1. rhombohedral ordered MgS0.25Se0.25Te0.5 [#160]: PET-OMat-S (machine-learned potential) lowest optical phonon at the zone centre (negative if imaginary) 30.88 cm⁻¹
2. SrYPd4 [F-43m]: r2SCAN meta-GGA interband ε2 (0.5 eV) 31, interband ε2 (0.75 eV) 40, interband ε2 (1 eV) 44, interband ε2 (1.25 eV) 22, interband ε2 (1.5 eV) 30, interband ε2 (2 eV) 15
3. Pb0.491Ca0.509S [Fm-3m], random alloy: r2SCAN+rVV10 volume 25 Å³/atom
4. tetragonal SrAc2S2H4 [#139]: r2SCAN+D3(BJ)-ATM mean electron effective mass 0.83 m_e
5. SmPt3B [P4mm]: r2SCAN meta-GGA (remark: 4f moments left out) net magnetic moment 0.0 μB/atom
6. Al2Si2O7 [C2/c]: r2SCAN meta-GGA density 3.19 g/cm³, energy above competing phases 8 meV/atom, cohesive energy 6.46 eV/atom; vs experimental value: Al2Si2O7 (metakaolinite): density = 2.6 g/cm³ (298 K)
7. Cu2Sb-type MnFeAs, neutral V_As, in the arsenic-rich limit: r2SCAN meta-GGA unrelaxed formation energy 2.83 eV, change of net moment -1.1 μB
8. orthorhombic AgZn3Al2 [#26]: r2SCAN meta-GGA plasma frequency 7.04 eV, rms Fermi velocity 10.3 ×10⁵ m/s, resistivity times mean free path 11.2 ×10⁻¹⁶ Ω m², lowest plasma frequency 4.91 eV, highest plasma frequency 8.23 eV, resistivity times mean free path along best axis 8.72 ×10⁻¹⁶ Ω m²